First-principles data

## monoclinic Sr4PSe2Br (P2/m)
r2SCAN+rVV10 results
electron effective mass mn* (density of states): 0.51 m_0
effective conduction band density of states (300 K): 9.2e+18 cm⁻³
energy distance from the lowest conduction band to the next: 0.81 eV
mh*: 0.72 m_0
hole DOS effective mass: 1.1 m_0
VB effective density of states at 300 K: 2.8e+19 cm⁻³

## monoclinic Na2UMoO6 (P21/c)
r2SCAN+U results
electron effective mass mn* (density of states): 1.4 m_0
effective conduction band density of states (300 K): 4.3e+19 cm⁻³
gap to the next-higher conduction band in the same spin channel: 0.18 eV
energy separation to the opposite-spin conduction band minimum: 0.33 eV
mh*: 1.2 m_0
hole DOS effective mass: 2.0 m_0